Calculated properties

1. Bi3(TeO6)(BO3) in P63: DFT-r2SCAN bulk modulus B 70 GPa
2. La4Bi2Te in I-42d, no. 122: r2SCAN+rVV10 bulk modulus B 57 GPa
3. NaSn4(PO4)3 in R3c, no. 161: DFT-r2SCAN bulk modulus B 18 GPa
4. Ca3MgO in Pm-3m, no. 221: DFT-r2SCAN bulk modulus B 44 GPa
5. Mg3HgTe4 in I-42m: DFT-r2SCAN bulk modulus B 38 GPa
6. Ga5PBi3Sb in R3m: PET-OMAD-S (machine-learned potential) bulk modulus B 46 GPa
7. FrTaB2O6 in Pmn21: DFT-r2SCAN bulk modulus B 106 GPa
8. Mg2PdBi2 in Ibam, no. 72: DFT-r2SCAN bulk modulus B 50 GPa